orthorhombic ScZr<sub>2</sub>O<sub>4</sub>N (Cmcm, No. 63)
functional: r2SCAN
volume of the unit cell: 445.4 Å³
number of atoms in the cell: 32